DFT results

Task: estimate the HSE06+D3(BJ) result for ThHf2O3I6 (No. 8).
Answer: volume of the conventional unit cell 581.8 Å³ and number of atoms in the cell 24

Task: estimate the DFT (PBEsol) result for CuAgHf4 (No. 123).
Answer: volume of the conventional unit cell (Z = 1) 113.9 Å³

Task: estimate the DFT (PBE) result for Ru4GeSi (No. 187) (remark: doubtful).
Answer: unit cell volume 82.99 Å³ and number of formula units Z 1

Q: What does DFT (PBEsol) give for rock-salt CaO (Fm-3m)?
A: The unit cell volume is 108.3 Å³, the number of atoms in the cell is 8 and the volume per atom is 13.54 Å³.

Task: estimate the r2SCAN meta-GGA result for CuPdYLa (No. 216).
Answer: unit cell volume (16 atoms) 366.9 Å³

Q: What does r2SCAN meta-GGA give for Sc2CsRbTe4 (No. 187)?
A: The volume of the unit cell is 281.8 Å³ and the number of atoms in the cell is 8.

Q: What does DFT (PBEsol) give for AgLaBaS3 (No. 11)?
A: The volume of the conventional unit cell (Z = 2) is 291.5 Å³.

Task: estimate the HSE06+D3 result for MgSn3O4 (C2/m).
Answer: unit cell volume (32 atoms) 554.4 Å³